Computed values

formula	symmetry	theory	remark	result
Bi1 La1 Y1	No. 69	HSE06	-	unit cell volume 741.8 Å³; number of formula units Z 8
As1 H2 K1	No. 11	r²SCAN	-	unit cell volume 171.7 Å³; number of atoms in the cell 8
MgP4	P21/c	BEEF-vdW	-	unit cell volume (Z = 2) 199.6 Å³
Hg2SeTe	R3m	PBEsol	-	unit cell volume (hexagonal axes) 381.7 Å³; number of atoms in the cell 12
Na4Ag2MnCl8	Pmmm	r²SCAN+rVV10	-	unit cell volume (15 atoms) 335.2 Å³; volume per atom 22.35 Å³
Cu4 Nb1 Ti4 W3	No. 25	MACE-MPA-0 (machine-learned potential)	-	unit cell volume 180.9 Å³; number of formula units Z 1
karrooite (MgTi2O5)	No. 63	optB86b-vdW	-	unit cell volume (32 atoms) 365.8 Å³; volume per atom 11.43 Å³
Al1 N2 Nb1	No. 166	r²SCAN	-	unit cell volume (hexagonal axes, Z = 3) 113.8 Å³; volume per atom 9.481 Å³
Ga2 Y1	No. 191	LDA	-	unit cell volume 58.61 Å³; number of formula units Z 1
Al2 As2 Ga1 P1	No. 119	PBE	-	unit cell volume (Z = 2) 271.9 Å³
Ba1 F6 Mo1	No. 148	r²SCAN+U	-	unit cell volume (hexagonal axes) 425.5 Å³; number of formula units Z 3; volume per atom 17.73 Å³
ordered Sn0.5Ge1.5SiN4	No. 6	PBEsol	-	unit cell volume 172.2 Å³; number of atoms in the cell 14
Fe3CoMn3	Cm	PBEsol	doubtful	unit cell volume (14 atoms) 140.6 Å³
Ca1 Ge1 Na2	No. 59	r²SCAN	-	unit cell volume 211.3 Å³; number of atoms in the cell 8
Ga4 S1 Se3	No. 8	r²SCAN+D3(BJ)	-	unit cell volume 379.3 Å³; number of formula units Z 2; volume per atom 23.71 Å³
Hf1 Mg1 Ni1 O10 Ti3	No. 10	HSE06	-	unit cell volume (32 atoms) 375.7 Å³; volume per atom 11.74 Å³